DFT results

Task: estimate the DFT (r2SCAN) result for Ag3P11 [Cm].
Answer: isochoric heat capacity (50 K) 78 J/(mol K), isochoric heat capacity (100 K) 155 J/(mol K), isochoric heat capacity (200 K) 256 J/(mol K), isochoric heat capacity (298 K) 300 J/(mol K), isochoric heat capacity (600 K) 335 J/(mol K) and isochoric heat capacity (1000 K) 344 J/(mol K)

Task: estimate the r2SCAN+rVV10 result for SrAl<sub>2</sub>Se<sub>4</sub> [Cccm].
Answer: isochoric heat capacity (50 K) 58.1 J/(mol K), isochoric heat capacity (100 K) 106.4 J/(mol K), isochoric heat capacity (200 K) 146.3 J/(mol K), isochoric heat capacity (298 K) 160.3 J/(mol K), isochoric heat capacity (600 K) 170.8 J/(mol K) and isochoric heat capacity (1000 K) 172.9 J/(mol K)

Q: What does DFT (r2SCAN) give for stillwellite-type PrGeBO5 [P31]?
A: The isochoric heat capacity (50 K) is 20.8 J/(mol K), the isochoric heat capacity (100 K) is 54.4 J/(mol K), the isochoric heat capacity (200 K) is 100.8 J/(mol K), the isochoric heat capacity (298 K) is 132.0 J/(mol K), the isochoric heat capacity (600 K) is 174.4 J/(mol K) and the isochoric heat capacity (1000 K) is 189.6 J/(mol K).

Q: What does DFT (r2SCAN) give for ordered K<sub>0.25</sub>Li<sub>0.75</sub>BO<sub>2</sub> [R-3]?
A: The isochoric heat capacity (50 K) is 6.0 J/(mol K), the isochoric heat capacity (100 K) is 18.8 J/(mol K), the isochoric heat capacity (200 K) is 41.6 J/(mol K), the isochoric heat capacity (298 K) is 58.0 J/(mol K), the isochoric heat capacity (600 K) is 82.4 J/(mol K) and the isochoric heat capacity (1000 K) is 92.4 J/(mol K).

Q: What does DFT (r2SCAN) give for KLi<sub>6</sub>BiO<sub>6</sub> [R-3m]?
A: The isochoric heat capacity (50 K) is 29 J/(mol K), the isochoric heat capacity (100 K) is 81 J/(mol K), the isochoric heat capacity (200 K) is 195 J/(mol K), the isochoric heat capacity (298 K) is 259 J/(mol K), the isochoric heat capacity (600 K) is 322 J/(mol K) and the isochoric heat capacity (1000 K) is 339 J/(mol K).

Q: What does DFT (r2SCAN) give for Rb<sub>3</sub>PtH<sub>5</sub> [P4/mbm]?
A: The isochoric heat capacity (50 K) is 75.6 J/(mol K), the isochoric heat capacity (100 K) is 99.0 J/(mol K), the isochoric heat capacity (200 K) is 124.2 J/(mol K), the isochoric heat capacity (298 K) is 144.9 J/(mol K), the isochoric heat capacity (600 K) is 182.7 J/(mol K) and the isochoric heat capacity (1000 K) is 203.4 J/(mol K).

Q: What does DFT (r2SCAN) give for AgScW<sub>2</sub>O<sub>8</sub> [C2/c]?
A: The isochoric heat capacity (50 K) is 43 J/(mol K), the isochoric heat capacity (100 K) is 101 J/(mol K), the isochoric heat capacity (200 K) is 181 J/(mol K), the isochoric heat capacity (298 K) is 226 J/(mol K), the isochoric heat capacity (600 K) is 275 J/(mol K) and the isochoric heat capacity (1000 K) is 289 J/(mol K).

Q: What does r2SCAN+rVV10 give for C<sub>4</sub>H<sub>12</sub>N<sub>2</sub>NiO<sub>6</sub>S<sub>2</sub> [P2<sub>1</sub>/c]?
A: The isochoric heat capacity (50 K) is 46 J/(mol K), the isochoric heat capacity (100 K) is 113 J/(mol K), the isochoric heat capacity (200 K) is 202 J/(mol K), the isochoric heat capacity (298 K) is 273 J/(mol K), the isochoric heat capacity (600 K) is 427 J/(mol K) and the isochoric heat capacity (1000 K) is 529 J/(mol K).